First-principles data

* SnInSeCl in P4/nmm, no. 129: r2SCAN, averaged at 300 K mean hole mass 0.15 mₑ
* RuCa₂H₆ in Fm-3m, no. 225: r2SCAN, averaged at 300 K mean hole mass 12.13 mₑ
* Ga4P3SCl in Pca21: r2SCAN+D4, averaged at 300 K mean hole mass 0.68 mₑ
* AgCdTeI in R3m: r2SCAN+rVV10, averaged at 300 K mean hole mass 0.66 mₑ